Calculated properties

With r2SCAN+U, we obtain for K3FeTe2O9 in #164 a DOS at the Fermi level of 0.032 per eV per atom.
Calculations on NiCrN2 in #122 with DFT (r2SCAN) yield a DOS at the Fermi level of 0.28 per eV per atom.
With DFT (r2SCAN), we obtain for Zr6RhPt in #148 a DOS at the Fermi level of 1.12 per eV per atom.
Calculations on CaAu2Zn3 in #191 with DFT (r2SCAN) yield a DOS at the Fermi level of 0.36 per eV per atom.
Calculations on TiFe4Rh in F-43m with DFT (r2SCAN) yield a DOS at the Fermi level of 0.85 per eV per atom.
Calculations on NiCuAs2 in P-3m1 with DFT (r2SCAN) yield a DOS at the Fermi level of 0.34 per eV per atom.
Calculations on Ca2MgGa3 in Cm with DFT (r2SCAN) yield a DOS at the Fermi level of 0.30 per eV per atom.
With r2SCAN+rVV10, we obtain for LaAuTe in #129 a DOS at the Fermi level of 0.058 per eV per atom.
With DFT (r2SCAN), we obtain for MnPt8Cu2 in #12 a DOS at the Fermi level of 0.80 per eV per atom.
With r2SCAN+rVV10, we obtain for alpha″-Cd3As2 a DOS at the Fermi level of 0.003 per eV per atom.
With DFT (r2SCAN), we obtain for AuSbTeO6 in P-31c a DOS at the Fermi level of 0.12 per eV per atom.
With DFT (r2SCAN), we obtain for Hf4C2BiAs in P-6m2 a DOS at the Fermi level of 0.39 per eV per atom.